- AlAgY3 (Cmcm): DFT (r2SCAN) logarithmic volume derivative of the magnetic moment -0.71, bulk modulus 58.0 GPa
- Ta3MnCa3N8 (R-3m): DFT (r2SCAN) logarithmic volume derivative of the magnetic moment 1.18, bulk modulus 184 GPa
- Ga3Dy5 (I4/mcm): DFT (r2SCAN) (remark: 4f moments left out) logarithmic volume derivative of the magnetic moment 2.98, bulk modulus 61.3 GPa